* chrome carbide [No. 63]: r2SCAN meta-GGA states at the Fermi level 0.40 per eV per atom
* orthorhombic perovskite CaVO$_{3}$: r2SCAN+U shear modulus 100 GPa, Young's modulus 255 GPa, Poisson ratio 0.27, density 4.29 g/cm³, hydrostatic bulk modulus 185 GPa, universal anisotropy index 0.12; vs expt.: density = 4.291 g/cm³ (perovskite type, X-ray cell volume)
* indium phosphite [No. 176]: r2SCAN meta-GGA quadrupole coupling size (H) 0.122 MHz, highest NQR line (H) 0.092 MHz, field gradient Vzz (P) -2.64 ×10²¹ V/m², field gradient's asymmetry (P) 0.69
* RbAm$_{2}$Cl$_{8}$ [No. 12]: r2SCAN+rVV10 states at the Fermi level per eV per atom of its element (Am 6d) 0.019, states at the Fermi level per eV per atom of its element (Am 5f) 2.14, states at the Fermi level per eV per atom of its element (Cl 3p) 0.30
* SrGeNb$_{2}$O$_{8}$ [No. 12], biaxially strained by -1% in the (001) plane: HSE06 hybrid DFT lowest optical phonon at the zone centre (negative if imaginary) 64.56 cm⁻¹
* AuAl3As2Se2 [P-4m2]: DFT (PBEsol) lowest optical phonon at the zone centre (negative if imaginary) -27.34 cm⁻¹
* BaNiO3 [P63mc], Zn substituting for Ni, 1 in 6: DFT (PBEsol) substitution energy 1.7 eV
* LaMg$_{4}$Co [No. 51]: r2SCAN meta-GGA permittivity at 633 nm (ε1) -7.3, permittivity at 633 nm (ε2) 21
* Ca$_{3}$Ni$_{2}$Sn$_{4}$ [No. 12]: r2SCAN meta-GGA mean Bader charge (Ca) 1.37 e, mean Bader charge (Ni) -0.60 e, mean Bader charge (Sn) -0.73 e
* strontium trisulfide [No. 113], Sr vacancy: HSE06 hybrid DFT (remark: further charges may be stable) transition level above valence band (0/-1) 0.46 eV, transition level below conduction band (0/-1) 2.13 eV, transition level above valence band (-1/-2) 0.58 eV, transition level below conduction band (-1/-2) 2.01 eV
* Ga$_{3}$AlN$_{2}$P$_{2}$ [No. 35]: r2SCAN meta-GGA volume 15 Å³/atom
* BiInK$_2$I$_6$ [R3, no. 146]: PET-OMat-S (machine-learned potential) bulk modulus 11 GPa
* Rb$_{2}$ThMo$_{3}$O$_{12}$ [No. 15]: r2SCAN meta-GGA mean electron mass 7.10 m_e
* Tl$_{2}$Cu$_{2}$PuSe$_{4}$ [No. 12]: r2SCAN+rVV10 electrons per atom (filled shells, Pu 5f) 5.2, band centre from the Fermi level (filled shells, Pu 5f) -1.56 eV, electrons per atom (filled shells, Se 4p) 4.5, band centre from the Fermi level (filled shells, Se 4p) -3.00 eV
* Y(0001)/ML WS$_{2}$ contact: r2SCAN+rVV10 unrelaxed work of separation 1.59 J/m², spacing 2.36 Å, work function of the contact 3.34 eV, change of vacuum level on adding the sheet 1.03 eV
* Ba2TiIrO6 [Fm-3m]: r2SCAN meta-GGA elastic constant (C11) 314 GPa, elastic constant (C12) 123 GPa, elastic constant (C44) 101 GPa